Formula & Symmetry & Theory & Optical dielectric constant (real part, 633 nm) & Dielectric loss factor ε″ at 633 nm wavelength \\
\hline
Ga₈AgY₂ & P4/mmm, no. 123 & DFT (r2SCAN) & -13 & 33 \\
Zn₃Au₂ & Cmcm, no. 63 & DFT (r2SCAN) & -18 & 17 \\
Al₃Ga₆Co₂Ba & P6/mmm, no. 191 & DFT (r2SCAN) & 4.5 & 37 \\
Sn₂Sr₆ON & Fm3̄m, no. 225 & r2SCAN+rVV10 & 8.6 & 2.1 \\
SnPt₂CaSi & P4/nmm, no. 129 & DFT (r2SCAN) & -9.7 & 15 \\
Cu4In3Sn & Pmm2 & DFT (r2SCAN) & -16 & 23 \\
Sc4Ni2IrCu & R-3m & DFT (r2SCAN) & -2.7 & 8.8 \\
Ga₂BaSb₂ & R3̄m, no. 166 & r2SCAN+rVV10 & 16 & 15 \\
Pt₃Ti₅O & P6₃/mcm, no. 193 & DFT (r2SCAN) & -0.42 & 25 \\
Al₈Sr & I4/mmm, no. 139 & DFT (r2SCAN) & -32 & 37 \\
AlZnPdCa & R3m, no. 160 & DFT (r2SCAN) & -9.1 & 6.6 \\
Ba2YZrO6 & Fm-3m & DFT (r2SCAN) & 2.9 & 0.13 \\
Al₂Ga₂NiY & Cmcm, no. 63 & DFT (r2SCAN) & -1.4 & 24 \\
Au2In & Cmc21 & DFT (r2SCAN) & -25 & 23 \\
Pd₆MnGe & P4/mmm, no. 123 & DFT (r2SCAN) & -0.35 & 26 \\
Zn₆PdRh₅ & Cmmm, no. 65 & DFT (r2SCAN) & -1.2 & 15 \\